Simulation summary

Q: What does r²SCAN+DMFT at 600 K with a fixed double counting, paramagnetic, with an assumed rate for phonons give for Mg₃Ni₂Zn (#227) (remark: with mostly assumed scattering)?
A: The resistivity at 600 K by DMFT is 27 μΩ cm and the Seebeck coefficient at 600 K by DMFT is -14.7 μV/K.

Q: What does r²SCAN+DMFT at 600 K with a fixed double counting, paramagnetic, with an assumed rate for phonons give for Tc₈Co (#139) (remark: with mostly assumed scattering)?
A: The resistivity at 600 K by DMFT is 18 μΩ cm.